Computed values

Compound  Symmetry  Functional  Result
Mn₃Ca₂Ba₂HgO₈  No. 123  SevenNet-0 (machine-learned potential)  volume of the unit cell 273.0 Å³; number of atoms in the cell 16
GaZnCu₂  No. 225  r2SCAN  unit cell volume (Z = 4) 203.8 Å³
Ta₇Ge  No. 69  PBEsol  unit cell volume (32 atoms) 556.9 Å³
Ga₃AlSr₄O₁₀  No. 42  r2SCAN  unit cell volume (72 atoms) 953.9 Å³